First-principles data

[PBE] ScAlIn₂O₆ (scandium aluminum indium oxide) (R3, #146): unit cell volume (hexagonal axes) = 349.5 Å³, number of formula units Z = 3
[HSE06] kesterite ZnCu₂SiTe₄: unit-cell volume (Z = 2) = 431.0 Å³, volume per atom = 26.94 Å³
[PET-OMat-S (machine-learned potential)] Mg₆N₂PSb (P4/mmm, #123): volume of the conventional unit cell = 157.3 Å³, number of atoms in the cell = 10
[r²SCAN] Ca₂La₃Ge₅ (calcium lanthanum germanide) (P2₁/c, #14): conventional cell volume = 1063 Å³, number of atoms in the cell = 40
[LDA] TiVCrN₃ (titanium vanadium chromium nitride) (P3m1, #156): conventional cell volume (6 atoms) = 50.81 Å³
[LDA] Ti (P6/mmm): cell volume V = 47.87 Å³, number of atoms in the cell = 3
[MACE-MPA-0 (machine-learned potential)] CaLaZn (I4mm): conventional cell volume = 186.2 Å³, number of formula units Z = 2
[PET-MAD-S 1.6 (machine-learned potential)] K₂AgF₃ (potassium silver fluoride) (Immm, #71): volume of the conventional unit cell (12 atoms) = 208.7 Å³
[r²SCAN] Zr₃AlN (zirconium aluminum nitride) (Cmcm, #63): unit cell volume (Z = 4) = 349.8 Å³
[r2SCAN+U] CuVF₈ (copper vanadium fluoride) (Cmmm, #65): unit cell volume = 240.4 Å³, number of atoms in the cell = 20
[r2SCAN+rVV10] K3Pb2Sn4H3 (P31m): unit cell volume = 339.4 Å³, number of atoms in the cell = 12
[r²SCAN] Ti₆Al₂C (titanium aluminum carbide) (Fm-3m, #225): unit-cell volume (Z = 4) = 557.3 Å³
[r²SCAN] GaAlCs₂C₄O₁₂ (P-1, #2): cell volume V = 268.3 Å³, number of formula units Z = 1
[PBE] MgNiP (magnesium nickel phosphide) (Pnma, #62): cell volume (Z = 4) = 165.1 Å³
[optB88-vdW] CsBaBr₃ (cesium barium bromide) (I4/mcm, #140): volume of the unit cell (20 atoms) = 904.5 Å³
[r²SCAN] NaBa₂Au₃ intermetallic (P-3m1, #164): unit cell volume (6 atoms) = 177.2 Å³
[LDA] GaAlCdSe₃Te (P1, #1): unit cell volume = 183.4 Å³, number of atoms in the cell = 7
[r²SCAN] Nb2Ge (P-62m): conventional cell volume = 154.1 Å³, number of atoms in the cell = 9, volume per atom = 17.12 Å³
[HSE06] Nb₂RuCu intermetallic (Fm-3m, #225): unit-cell volume (Z = 4) = 246.4 Å³
[r2SCANh] ilmenite KSbO₃: conventional cell volume (hexagonal axes) = 457.5 Å³, number of formula units Z = 6, volume per atom = 15.25 Å³
[PET-OMat-S (machine-learned potential)] Ti₂IrPtSi₄ (titanium iridium platinum silicide) (Pm, #6): volume of the conventional unit cell (Z = 1) = 117.3 Å³
[LDA] In2Se5 (I4/m): unit cell volume (Z = 2) = 356.6 Å³
[HSE06] Ba₄MgZn₃Al₂ intermetallic (Cm, #8): unit cell volume = 638.0 Å³, number of formula units Z = 2
[r2SCAN+rVV10] NaInSe2 (Fd-3m): unit cell volume = 1496 Å³, number of atoms in the cell = 64